Computed values

| compound | symmetry | method | remark | result |
|---|---|---|---|---|
| CuNbBr4Cl2 | P1 | r2SCAN+D4 | - | unit-cell volume 220.8 Å³; number of formula units Z 1 |
| tetragonal MnSn₂ | I4/mcm | optB86b-vdW | - | cell volume V (Z = 4) 234.8 Å³ |
| tetragonal CaO₆SrTa₂ | P4/mmm | PBE | - | conventional cell volume (10 atoms) 132.1 Å³ |
| rhombohedral Ga₂W | R-3m | r2SCAN+SOC | - | conventional cell volume (hexagonal axes) 297.7 Å³; number of atoms in the cell 18 |
| KTeO3 | Fm-3m | r2SCAN | - | unit-cell volume 542.8 Å³; number of formula units Z 8 |
| rhombohedral NpRb₃Se₈Y₃ | R-3m | r2SCAN+rVV10 | - | unit cell volume (hexagonal axes) 1442 Å³; number of formula units Z 3; volume per atom 32.05 Å³ |
| rhombohedral BiFeO₃ | R3c | PET-OMat-S (machine-learned potential) | not the ground state | volume of the unit cell (hexagonal axes, Z = 6) 387.9 Å³; volume per atom 12.93 Å³ |
| hexagonal B₂Co₃Sc | P6/mmm | PET-OMat-S (machine-learned potential) | - | volume of the conventional unit cell (Z = 1) 61.44 Å³; volume per atom 10.24 Å³ |